Simulation summary

(010)-oriented La₈CoNi₃ surface (space group Pm, monoclinic) | DFT (r2SCAN) (remark: on the La4CoNi side of (010), C next to La, H to Co and La) | r2SCAN activation energy for CH₄ dissociation from the gas phase: 0.72 eV | DFT-r2SCAN reaction barrier for CH₄ dissociation from the adsorbed molecular precursor: 0.86 eV | r2SCAN saddle-point energy for CH₄ dissociation: 0.72 eV | final-state energy for CH₄ dissociation onto adjacent sites (r2SCAN): -1.17 eV